Computed values

When MoO3 (molybdite, Pnma) is measured, the standard entropy is 18.58 cal/(mol K) (298 K). According to r2SCAN meta-GGA, molybdenum(VI) oxide (MoO3) in Pna2₁ has an entropy of lattice vibrations at 50 K of 4.8 J/(mol K), an entropy of lattice vibrations at 100 K of 18.0 J/(mol K), an entropy of lattice vibrations at 200 K of 48.8 J/(mol K), an entropy of lattice vibrations at 298 K of 74.8 J/(mol K), an entropy of lattice vibrations at 600 K of 132.0 J/(mol K) and an entropy of lattice vibrations at 1000 K of 179.6 J/(mol K).
According to r2SCAN meta-GGA, BiAuO₃ in Pbcm has an entropy of lattice vibrations at 50 K of 18.5 J/(mol K), an entropy of lattice vibrations at 100 K of 47.5 J/(mol K), an entropy of lattice vibrations at 200 K of 96.5 J/(mol K), an entropy of lattice vibrations at 298 K of 134.0 J/(mol K), an entropy of lattice vibrations at 600 K of 212.0 J/(mol K) and an entropy of lattice vibrations at 1000 K of 273.5 J/(mol K).
According to r²SCAN+rVV10, Sr₂MnInTe₅ in Cmc2₁ has a ΔE_hull of 80 meV atom⁻¹, a cohesive energy E_c of 3.58 eV/atom, a DOS at E_F of 0.18 per eV per atom, an unrenormalized Sommerfeld coefficient γ_0 of 3.78 mJ/(mol K²), a density of 5.44 g cm⁻³ and a heat of formation with spin-orbit effects included of -1.076 eV/atom.
According to r2SCAN meta-GGA, V₆RhPd in Pm3̄ has a ΔE_hull of 13 meV atom⁻¹, a cohesive energy E_c of 4.95 eV/atom, a DOS at E_F of 1.01 per eV per atom, an unrenormalized Sommerfeld coefficient γ_0 of 18.96 mJ/(mol K²) and a density of 7.90 g cm⁻³.
According to PBEsol+DMFT, a film with its surfaces parallel to the (100) planes of BaPdInSn₂ (~10 Å thick, indexed on the ordered crystal's axes, outermost In replaced by Ga) has a γ of 6.210 mJ/(mol K²).
According to r2SCAN meta-GGA, Zr9Mo4P in P63/mmc has a ΔE_hull of 32 meV atom⁻¹, a cohesive energy E_c of 5.80 eV/atom, a DOS at E_F of 0.71 per eV per atom, an unrenormalized Sommerfeld coefficient γ_0 of 23.4 mJ/(mol K²) and a density of 7.17 g cm⁻³.
According to PBEsol+DMFT, Ti₂AgIn in P4/mmm has a γ of 20.416 mJ/(mol K²).
According to r2SCAN meta-GGA, Y4NiIr3 in Pmmm has a ΔE_hull of 40 meV atom⁻¹, a cohesive energy E_c of 6.05 eV/atom, a DOS at E_F of 0.42 per eV per atom, an unrenormalized Sommerfeld coefficient γ_0 of 7.84 mJ/(mol K²), a density of 10.41 g cm⁻³ and a heat of formation with spin-orbit effects included of -0.722 eV/atom.
According to r2SCAN meta-GGA, RbBa₂Os₃O₁₂ in R3̄m has a ΔE_hull of 28 meV atom⁻¹, a cohesive energy E_c of 5.23 eV/atom, a DOS at E_F of 0.10 per eV per atom, an unrenormalized Sommerfeld coefficient γ_0 of 4.3 mJ/(mol K²), a density of 7.20 g cm⁻³ and a heat of formation with spin-orbit effects included of -1.720 eV/atom.
At the PBEsol+DMFT level, ScNi4Ag in F-43m shows a γ of 33.990 mJ/(mol K²).
At the PBEsol+DMFT level, a (100) slab of NdRh₂B₂C in I4/mmm (thickness t = 3.8 Å) shows a γ of 4.788 mJ/(mol K²).
According to r2SCAN meta-GGA, Ag₃Ga in P6̄m2 has a frequency of the lowest Γ-point optical mode (negative values denote imaginary frequencies) of 48.03 cm^-1, a mean linear expansion coefficient α at room temperature of 21.68 ×10⁻⁶ K⁻¹, a linear thermal expansion coefficient perpendicular to the c axis at room temperature of 22.95 ×10⁻⁶ K⁻¹, a CTE ∥ c at room temperature of 19.14 ×10⁻⁶ K⁻¹, a Grüneisen γ(300 K) of 2.662 and a molar heat capacity at constant pressure and 300 K of 103.24 J/(mol K).
According to r2SCAN meta-GGA, GaAl₂N₃ in Immm has a frequency of the lowest Γ-point optical mode (negative values denote imaginary frequencies) of 204.2 cm^-1, a mean linear expansion coefficient α at room temperature of 7.585 ×10⁻⁶ K⁻¹, a Grüneisen γ(300 K) of 1.848, a molar heat capacity at constant pressure and 300 K of 104.16 J/(mol K) and an entropy at 298.15 K of 77.10 J/(mol K).
According to r²SCAN, harmonic, at constant volume, NaLiAu₂Ge₂ in Imm2 has a C_V(298 K) from r2SCAN harmonic phonons of 143.4 J/(mol K).
At the r2SCAN meta-GGA level, Ac3Ga6O14 in P321 shows a ΔE_hull of 41 meV atom⁻¹, a cohesive energy E_c of 5.50 eV/atom, a DOS at E_F of 0.44 per eV per atom, an unrenormalized Sommerfeld coefficient γ_0 of 24.2 mJ/(mol K²), a density of 6.96 g cm⁻³ and a heat of formation with spin-orbit effects included of -2.570 eV/atom.
At the r2SCAN meta-GGA level, TiAlSb in I4/mmm shows a ΔE_hull of 98 meV atom⁻¹, a cohesive energy E_c of 3.98 eV/atom, a DOS at E_F of 0.33 per eV per atom, an unrenormalized Sommerfeld coefficient γ_0 of 2.34 mJ/(mol K²), a density of 5.59 g cm⁻³ and a heat of formation with spin-orbit effects included of -0.376 eV/atom.